Calculated properties

| compound | symmetry | case | theory | remark | calculated E$_{g}$ [eV] | lab value |
|---|---|---|---|---|---|---|
| BiBr$_{2}$I | C2/m | - | HSE06+D3 | - | 3.32 | - |
| Ta$_{3}$YO$_{9}$ | Pnma | - | HSE12 | - | 4.69 | - |
| SmPaSe4 | C2/m | - | HSE06 | 4f levels left out | 1.83 | - |
| schafarzikite (FeSb$_{2}$O$_{4}$) | - | - | HSE06 | - | 1.95 | - |
| Ti$_{2}$ON | P$\bar{6}$2m | 1/1 superlattice | AM05 | - | 0.00 | - |
| SrBaF$_{4}$ | I4$_{1}$/amd | - | HSE06 | - | 8.76 | - |
| YTeH | C2/m | - | HSE06 | - | 0.89 | - |
| Tl2CdGeTe4 | I-42m | - | HSE06 | - | 0.93 | - |
| Tl2CrF5 | P4/mmm | - | HSE06 | - | 4.29 | - |
| MoZnN$_{2}$ | P6$_{3}$/mmc | - | AM05 | - | 0.23 | - |
| Mo$_{3}$BaO$_{10}$ | P2$_{1}$/c | - | r2SCAN | - | 2.75 | - |
| Re$_{2}$Tl$_{3}$OCl$_{10}$ | I4/mmm | - | HSE06 | - | 1.18 | - |
| Bi$_{6}$CoO$_{16}$S$_{2}$ | C2 | - | r²SCAN+U | - | 2.80 | - |
| Gd$_{5}$Po$_{2}$O$_{10}$Cl$_{3}$ | C2/m | - | r2SCAN | - | 3.53 | - |
| SrCrTeO6 | P-31c | - | HSE06 | - | 2.90 | - |
| AgRu$_{5}$Sc$_{6}$ | Immm | - | r2SCAN | - | 0.00 | - |
| RhPdTe$_{6}$ | R$\bar{3}$ | - | r²SCAN+rVV10 | - | 0.00 | - |
| BiY$_{5}$Se$_{5}$ | C2/m | - | HSE06 | - | 0.00 | - |
| CuSbTe | Pnma | - | HSE06 | - | 0.33 | - |
| RbSrPO4 | Pnma | - | HSE06 | - | 7.05 | - |
| tetragonal TlInTe2 | I4/mcm | on the r2SCAN+rVV10 structure | CAM-B3LYP | - | 3.26 | band gap 0.86 eV (indirect) |
| TlY$_{2}$CsTe$_{4}$ | P$\bar{6}$m2 | (0001) plane strained biaxially by +2.4%, remaining dimensions unchanged | PBEsol | - | 0.98 | - |
| PtTaSi | Pnma | -0.75% biaxial strain parallel to (001) | HSE12 | - | 0.00 | - |
| Ba$_{2}$(ClO$_{2}$)$_{4}$·7H$_{2}$O | C2/c | - | HSE06 | - | 4.46 | - |